Simulation summary

| formula | symmetry | case | functional | remark | result |
|---|---|---|---|---|---|
| Al₄C₂SeS | I4̄ | vacancy on the Al sublattice (V_{Al}) | r2SCAN with HSE06 band edges | - | transition level ε(2+/3+) measured from the VBM 0.36 eV; transition level ε(2+/3+) measured down from the CBM 1.93 eV; transition level ε(+/2+) measured from the VBM 0.90 eV; transition level ε(+/2+) measured down from the CBM 1.38 eV; transition level ε(−/+) measured from the VBM 1.11 eV; transition level ε(−/+) measured down from the CBM 1.17 eV |
| Ru₅AlSi₄ | P4/mmm | - | r2SCAN meta-GGA | - | ΔHf -0.71 eV per atom |
| NaSr₂MnH₆ | Fm3̄m | - | r2SCAN meta-GGA | - | computed electronic band gap 1.46 eV |
| MgCrP₂O₇ | C2 | - | r2SCAN+U and HSE06 | - | highest LO frequency of the IR-active modes 1259 cm-1 |
| KGaH2 | Pnma | - | r2SCAN meta-GGA | - | average net Bader charge per K atom 0.81 e; average net Bader charge per Ga atom 0.25 e; average net Bader charge per H atom -0.53 e |
| MnRhSi | Pnma | Ir substituting for Rh, 1 in 8 | HSE06 hybrid DFT | - | D(E) averaged from about 0.4 eV below to about 0.4 eV above EF 0.177 states/eV per atom; degree of spin polarisation around EF 2.13 %; total magnetic moment per cell 32.79 μB; largest single-site spin moment (m_max) 4.199 μB |
| barium cadmium tantalate | P3̄m1 | F replacing O (F_{O}), 6i site at (0.18, 0.82, 0.69), under the growth conditions most favorable for the defect | r2SCAN with HSE06 band edges | further charges may be stable | charge-state +1 formation energy (EF at the VB maximum) -2.57 eV |
| Ca₄TiSn₃Si₄O₂₀ | P1̄ | - | PBE0 | - | total magnetic moment per atom 0.00 Bohr magnetons per atom |